I-42d ZnSnAs2 (101) on top of I-42d CdSnP2 (101), lattice match 3 by r2SCAN+rVV10 => W_sep 1.63 J/m^2, minimum film–substrate interatomic distance 2.37 angstrom, interface dipole potential step 0.11 eV
F-43m ZnS(110) on P-43m Cu3NbSe4(110) by r2SCAN+rVV10 => W_sep 0.728 J/m^2, shortest distance across the interface 2.20 angstrom, interface dipole barrier 0.195 eV
Pm-3m BaZrO3 (100) on top of Fd-3m Ge (110), lattice match 4 by r2SCAN+rVV10 => W_sep 0.694 J/m^2, shortest distance across the interface 1.84 angstrom, interface dipole barrier -1.14 eV
F-43m ErNiSb (110) on top of I-42d CuGaS2 (110) by r2SCAN+rVV10 => W_sep 1.44 J/m^2, shortest distance across the interface 2.26 angstrom, interface dipole barrier -1.28 eV
P-3m1 ZrTe2 (0001) on top of Pnma LaYO3 (110) by r2SCAN+rVV10 (remark: this method failed a lab check: work of separation) => W_sep 0.32 J/m^2
Fm-3m SrF2 (110) on top of P21/c XeF4 (10-2) by r2SCAN+rVV10 => W_sep 0.58 J/m^2, shortest distance across the interface 2.33 angstrom, interface dipole barrier -2.49 eV
P-4m2 InGaSb2(100) [zincblende (110)] on F-43m AlAs(110) by r2SCAN+rVV10 => W_sep 0.76 J/m^2, shortest distance across the interface 2.39 angstrom, interface dipole barrier -0.41 eV
F-43m AlP (110) on top of P-3m1 HfS2 (0001) by r2SCAN+rVV10 => W_sep 0.22 J/m^2, shortest distance across the interface 3.29 angstrom, interface dipole barrier -0.04 eV